formula  symmetry  system  method  remark  result
Ir(001) on top of LiNbO3(11−20)  -  -  r2SCAN+rVV10 with HSE06 band edges  -  electron barrier 1.35 eV
CuPt-ordered GaAlAs2  R3m  -  PBEsol, with HSE06's band energies  -  acoustic phonons' share of the electrons' resistance, to the nearest 5% 10 %; momentum relaxation time of electrons 290 fs; electron mobility from full matrix elements, along the best axis 5300 cm²/(V s); size of the Seebeck coefficient with 10¹⁸ electrons per cm³, by that model 170 μV/K; electrons' density-of-states mass on HSE06's bands 0.10 mₑ; acoustic phonons' share of the holes' resistance, to the nearest 5% 20 %
Y3Pd12Ga  P4/mmm  -  DFT-r2SCAN  -  unscreened plasma energy of free electrons 3.60 eV; least unscreened plasma energy over polarisations 3.08 eV; lowest plasmon 9.55 eV; sunlight absorbed by an opaque piece 47 %; daylight through a 10 nm film 19 %; width of hyperbolic range 0.00 eV
YMgCo  C2/m  -  DFT-r2SCAN  -  plasma frequency 1.79 eV; rms Fermi velocity 2.16 ×10⁵ m/s; resistivity times mean free path 37.1 ×10⁻¹⁶ Ω m²; lowest plasma frequency 1.55 eV; highest plasma frequency 2.08 eV; resistivity times mean free path along best axis 29.5 ×10⁻¹⁶ Ω m²
tetragonal YRu2Ge2B  #123  -  DFT-r2SCAN  -  interband ε2 (3 eV) 13; interband ε2 (5 eV) 12
(100) tetragonal PtSn2O6 surface  #136  -  DFT-r2SCAN  -  surface energy 1.66 J/m2
triclinic ordered FeI2.5Br0.5  #1  -  r2SCAN+U+rVV10  -  mean Bader charge (Fe) 1.15 e; mean Bader charge (I) -0.36 e; mean Bader charge (Br) -0.50 e
tetragonal MoPt2  #139  -  DFT-PBEsol  without LO-TO splitting  highest zone-center phonon 173 cm-1
bixbyite In2O3  #206  complex of the F interstitial and the F interstitial  DFT-HSE06  F_i–F_i(0) can rearrange into a lower defect; F_i–F_i can rearrange into a lower defect; F_i can rearrange into a lower defect  binding energy (positive if they attract) (F_i(0) + F_i(0) → F_i–F_i(0)) 0.12 eV
Zn3SeS2  P31  -  r2SCAN+rVV10  -  volume 20.4 Å³/atom
tetragonal LaRuOsSi2  #119  -  DFT-PBEsol  -  density of states within about 0.2 eV of the Fermi level 0.469 states/eV per atom; shear modulus (Hill average) 81.33 GPa; Young's modulus (Hill average) 205.2 GPa; elastic constant C11 262.5 GPa; elastic constant C12 119.3 GPa; elastic constant C13 89.43 GPa
orthorhombic ordered In2Te0.25Se0.25S0.5  #25  2/2 SL  DFT-r2SCAN  -  mean distance from Te to its 6 nearest neighbours 3.029 Å
monoclinic Ho2Si4CN6  #14  substitutional Mg impurity at the Ho site, crystallographic site 4e at (0.17, 0.07, 0.91), synthesis conditions most favoring the defect  r2SCAN with HSE06 band edges  further charges may be stable  formation energy with Fermi level at valence band top (charge 0) 2.52 eV; formation energy with Fermi level at valence band top (charge -1) 3.33 eV
zinc-blende ZnTe(110)/tetragonal InGaAs2(112) [zincblende (110)] stack, coincidence cell 2  -  -  r2SCAN+rVV10 with HSE06 band edges  not checked against measurements  valence offset (film less substrate) -0.26 eV; conduction offset (film less substrate) 1.21 eV
C6H3Li2N3O7  P21  holes  HSE06 + spin-orbit coupling  The holes are so heavy that they may hop rather than move in bands, which the calculation assumes  Seebeck coefficient at 900 K (doping 1e+18 per cm³) 784 μV/K; Seebeck coefficient at 900 K (doping 1e+19 per cm³) 586 μV/K; Seebeck coefficient at 900 K (doping 1e+20 per cm³) 387 μV/K; Seebeck coefficient at 900 K (doping 1e+21 per cm³) 184 μV/K
trigonal BiGaWO6  #163  -  DFT-r2SCAN  -  electron mass (in the ab plane) 0.68 m_e; electron mass (along c) 0.70 m_e